DFT results

rhombohedral Cd₆ZnSe₃Te₄ (space group R3m) / HSEsol / electron effective mass 0.10 m_e
orthorhombic cobaltic oxide (space group Fddd) / r2SCAN / density 6.02 g/cm³ / energy above competing phases 119 meV/atom / cohesive energy 4.80 eV/atom [lab value: Co2O3 (hexagonal): density 5.18 g/cm³]
tetragonal BaAgSF (space group P4/nmm), O in an interstitial position (Oᵢ) / the study of a defect in DD-RSH-CAM (with r²SCAN's lattice and size correction) / defect's donor level by DD-RSH-CAM, below the conduction-band bottom 2.83 eV / defect's acceptor level by DD-RSH-CAM, above the valence-band top 3.14 eV / defect's deepest level by DD-RSH-CAM, from the nearer band edge 0.50 eV
non-crystalline In₀.₁₁Se₀.₈₉ / r²SCAN+rVV10 (remark: a learned potential made the glass; this method failed its lab check; its conductivities tend to be low) / Allen-Feldman thermal conductivity (100 K) 0.130 W/(m K) / Allen-Feldman thermal conductivity (150 K) 0.136 W/(m K) / Allen-Feldman thermal conductivity (200 K) 0.138 W/(m K) / Allen-Feldman thermal conductivity (250 K) 0.140 W/(m K) / Allen-Feldman thermal conductivity (400 K) 0.141 W/(m K) / Allen-Feldman thermal conductivity (500 K) 0.141 W/(m K)
triclinic AgSiF₆ (space group P1̄) / r2SCAN / electron mass (at 5° from c) 8.2 m_e / electron mass (at 15° from the normal to the bc plane) 25 m_e
monoclinic Mg₃PtIn (space group C2/m) / r2SCAN / states at the Fermi level 0.23 per eV per atom
monoclinic Y₆Ge₂SbSe₃ (space group C2/m) / r²SCAN+rVV10 / permittivity at 633 nm (ε1) 6.2 / permittivity at 633 nm (ε2) 9.8
orthorhombic ordered Ta₀.₂₅Nb₀.₇₅N (space group Cmm2) / HSE06 (remark: doubtful: it includes the strain energy of another functional's geometry) / formation energy -1.29 eV/atom